{"compound": "Sr2Ru0.467Rh0.533O4", "space_group": "I4/mmm, no. 139", "system": "random-alloy phase", "method": "r2SCAN", "average volume per atom [Å³/atom]": 13.8}
{"compound": "NbVRh6", "space_group": "P4/mmm", "method": "r2SCAN", "4d orbital population per Nb atom (occupied states)": 4.0, "centroid of the occupied Nb 4d PDOS (EF = 0) [eV]": -3.33, "3d orbital population per V atom (occupied states)": 3.7, "centroid of the occupied V 3d PDOS (EF = 0) [eV]": -2.43, "4d orbital population per Rh atom (occupied states)": 8.2, "centroid of the occupied Rh 4d PDOS (EF = 0) [eV]": -3.14}
{"compound": "SrZrCo2", "space_group": "P4/mmm, no. 123", "system": "same cell size and shape as CaZrCo2", "method": "HSE12s", "density of states within about 0.2 eV of the Fermi energy [states/eV per atom]": 0.553, "spin polarization near the Fermi level [%]": -9.51, "highest spin magnetic moment among all atomic sites [μB]": 1.849}
{"compound": "Ag2OsCl6", "space_group": "R-3, no. 148", "method": "r²SCAN+rVV10 shifted to the HSE06 gap", "calculated energy difference ΔE (absorption onset minus band gap) [eV]": 0.19, "E_onset (direct absorption, α = 10/μm) [eV]": 1.49, "α_dir(589 nm) [per μm]": 8.1, "theoretical maximum power conversion efficiency of a 0.5 μm thick solar cell from direct absorption [%]": 26.7}
{"compound": "SrP15", "space_group": "P-1, no. 2", "method": "r²SCAN+rVV10", "average volume per atom [Å³/atom]": 21.2}
{"compound": "zinc-blende aluminium arsenide", "space_group": "F-43m, no. 216", "system": "ε_biax = -0.5% in the (111) plane", "experiment": "unstrained AlAs (cubic, F-43m): density 3.76 g/cm³ (300 K); unstrained AlAs (zincblende, F-43m): a = 5.66 Å (291 K)", "method": "r2SCAN", "length of lattice vector a [Å]": 5.662, "ρ_calc [g/cm³]": 3.729, "average nearest-neighbor distance ⟨dNN⟩ [Å]": 2.450, "d_min(Al–first shell) [Å]": 2.450, "distance from Al to its farthest first-shell neighbor [Å]": 2.457, "out-of-plane strain normal to (111) [%]": 0.241}
{"compound": "Nd3AlO6", "space_group": "Cmc2_1, no. 36", "method": "r2SCAN", "remark": "4f levels left out", "calculated band gap [eV]": 4.77}
{"compound": "Ra2GdAg5S6", "space_group": "C2/m", "method": "r2SCAN", "net magnetization [μB per atom]": 0.00}
{"compound": "orthorhombic Ag2BaSnS4(001) covered by tetragonal HgCdTe2(100) [zincblende (110)]", "method": "r²SCAN+rVV10 with HSE06 band edges", "VBO (HgCdTe2 relative to Ag2BaSnS4) [eV]": -0.0579, "CBO (HgCdTe2 relative to Ag2BaSnS4) [eV]": -0.946}
{"compound": "fluorite calcium difluoride", "system": "Y_Ca center", "method": "r2SCAN", "metastable E(+/0) - E_VBM [eV]": 7.65}
{"compound": "ScHf2B6", "space_group": "P6/mmm, no. 191", "method": "PBEsol", "E_f [eV per atom]": -1.04}
{"compound": "TlCu2SnCl8", "space_group": "P-1, no. 2", "method": "r²SCAN+rVV10", "E_hull [meV/atom]": 35, "cohesive energy Ec [eV per atom]": 3.06, "ρ_calc [g/cm³]": 3.98, "ΔEf with SOC [eV per atom]": -0.999}
{"compound": "Y2Ni3Cu", "space_group": "P6_3/mmc, no. 194", "method": "r2SCAN", "bulk modulus B [GPa]": 118}
{"compound": "Mn2CoGa", "space_group": "Imm2, no. 44", "method": "r2SCAN", "3d orbital population per Mn atom (occupied states)": 5.7, "centroid of the occupied Mn 3d PDOS (EF = 0) [eV]": -3.02, "3d orbital population per Co atom (occupied states)": 7.8, "centroid of the occupied Co 3d PDOS (EF = 0) [eV]": -2.43, "4s orbital population per Ga atom (occupied states)": 1.3, "centroid of the occupied Ga 4s PDOS (EF = 0) [eV]": -7.53}
{"compound": "Fe3PtP4", "space_group": "Pm, no. 6", "method": "r2SCAN", "density of states at the Fermi energy [per eV per atom]": 0.16}
{"compound": "Tl3UBr6", "space_group": "P2_1/c, no. 14", "method": "r²SCAN+U", "E_f [eV per atom]": -1.32}
{"compound": "InSbSe", "space_group": "Cm, no. 8", "system": "T = 600 K", "method": "r²SCAN+rVV10", "size of cubic forces relative to harmonic forces in per cent for classical thermal motion": 26, "four-phonon scattering as a percentage of all scattering of heat-carrying phonons": 25, "percentage contribution of tunneling to thermal conductivity": 3}
{"compound": "CaMg5Ag6", "space_group": "Immm, no. 71", "method": "r2SCAN", "L* value": 94, "a* coordinate in CIELAB color space": -1, "CIELAB yellow-blue coordinate b*": 1, "colour coordinate C* (CIELAB)": 2}
{"compound": "MgAg3Zn2", "space_group": "P4/mmm, no. 123", "method": "r2SCAN", "450 nm reflectance [%]": 61, "550 nm reflectance [%]": 55, "633 nm reflectance [%]": 79, "650 nm reflectance [%]": 83}
{"compound": "WSe3", "space_group": "Pm-3m", "system": "+2.4% biaxial strain in the (001) plane, other dimensions held", "method": "vdW-DF-cx", "remark": "doubtful", "lowest optical-branch frequency at the BZ center (negative for an imaginary mode) [cm-1]": -90.17}
{"compound": "ZrTi2N3", "space_group": "P-3m1", "system": "Bi substituting for Zr, 1 in 8", "method": "r2SCAN", "substitutional energy [eV]": 8.33}
{"compound": "cuprite (red copper oxide)", "system": "(v_O–H_i) defect complex", "method": "HSE06", "remark": "the atom fills the vacancy", "binding energy Eb for v_O^0 + H_i^+ → (v_O-H_i)^+ (positive means attraction) [eV]": 1.00}
{"compound": "HfPd5Al", "space_group": "P4/mmm", "method": "r2SCAN", "Drude plasma energy ħΩ_p [eV]": 4.19, "rms band velocity at the Fermi level [×10⁵ m/s]": 7.80, "resistivity–mean free path product (ρλ) [×10⁻¹⁶ Ω m²]": 22.6, "minimum unscreened plasma frequency [eV]": 3.66, "maximum plasma frequency [eV]": 4.43, "ρλ along the most favorable axis [×10⁻¹⁶ Ω m²]": 20.4}
{"compound": "CaPbSe2", "space_group": "P4/mmm, no. 123", "method": "r²SCAN+rVV10 shifted to the HSE06 gap", "no(589 nm)": 4.19, "real part of the refractive index for E ∥ c at 589 nm": 4.00}
{"compound": "crystalline Zr3W/amorphous ZrO2 stack", "method": "r2SCAN", "remark": "a learned potential made the glass", "electrode work function (WF) after interface cleavage [eV]": 3.844, "work of separation with slabs frozen at the interface geometry [J/m²]": 4.066}
{"compound": "Mg3Mn2Al18", "space_group": "Fd-3m, no. 227", "method": "r2SCAN", "mean Mg Bader volume [Å3]": 7.0, "mean Mn Bader volume [Å3]": 20.6, "mean Al Bader volume [Å3]": 17.2}
{"compound": "YBi4S7", "space_group": "Cm, no. 8", "method": "r²SCAN+rVV10", "Y 4d PDOS at EF (states/eV/Y atom)": 0.040, "Bi 6s PDOS at EF (states/eV/Bi atom)": 0.005, "Bi 6p PDOS at EF (states/eV/Bi atom)": 0.48, "S 3p PDOS at EF (states/eV/S atom)": 0.055}
{"compound": "Ca3Pt4Si4", "space_group": "Immm, no. 71", "method": "r2SCAN", "C_abs/V of a small sphere in water (400–700 nm) [μm²/μm³]": 27, "C_abs/V of a small sphere in water (700–1350 nm) [μm²/μm³]": 8.1}
{"compound": "niobium oxide trifluoride", "space_group": "Cmcm, no. 63", "system": "H_i center, in the growth regime where the defect forms most readily", "method": "r²SCAN+rVV10 with HSE06 band edges", "E_f(q = +1, EF = E_VBM) [eV]": -3.19}
{"compound": "Hf2Ni2InBi", "space_group": "I-42d, no. 122", "system": "T = 600 K", "method": "r2SCAN", "50% thermal conductivity accumulation frequency at 100 nm grain size [cm-1]": 70, "90% thermal conductivity accumulation frequency at 100 nm grain size [cm-1]": 115}
{"compound": "amorphous La40O60", "system": "Mo_La center, site-averaged value, EF = Ev, elemental references Mo (bcc) and La (dhcp, ABAC stacking)", "method": "r2SCAN", "remark": "the same calculation in HSE06 failed its lab check; a learned potential made the glass", "defect formation energy (q = +3) [eV]": -1.41, "defect formation energy (q = +2) [eV]": 0.41, "defect formation energy (q = +1) [eV]": 2.65, "defect formation energy (q = 0) [eV]": 5.31, "defect formation energy (q = -1) [eV]": 8.47}
{"compound": "amorphous 56.1Ta2O5–30.8Nb2O5–13.1ZrO2 (mol%)", "method": "r²SCAN+rVV10", "remark": "a learned potential made the glass; this method failed its lab check; its conductivities tend to be low", "κAF(600 K) [W/mK]": 0.799}